Crystal, Space group, Case, Method, Result
trigonal GaAl2Sb3, P3m1, at 6 GPa, r2SCAN meta-GGA, a-axis lattice constant 4.234 angstrom; cell length c 10.37 angstrom; mass per unit volume 5.044 g cm⁻³; average nearest-neighbor distance 2.589 angstrom; shortest Al nearest-neighbour distance 2.593 angstrom; maximum distance from Al to its first-shell neighbors 2.601 angstrom
ZrNbAs, Pnma, -, r2SCAN meta-GGA, worst-axis ρ0λ 26.3 ×10⁻¹⁶ Ω m²